First-principles data

crystal; space group; method; result; expt.
MgBeSe2; P3m1; DFT (LDA); hole eff. mass (directional harmonic avg.) 0.523 mₑ; -
cubic NiSi₂; Fm3̄m, no. 225; DFT (PBEsol); resistivity ρ at 300 K 11.1 micro-ohm cm; resistivity 50 μΩ cm
orthorhombic Cs₂SnS₃; Cmcm, no. 63; r2SCAN+rVV10, an upper bound; "E_nonpolar − E_polar 0.0 meV/atom; polarization switching barrier 0.0 meV/atom"; -
cubic VPt₆Be; Fm3̄m, no. 225; DFT (r2SCAN); computed energy band gap 0.00 eV; -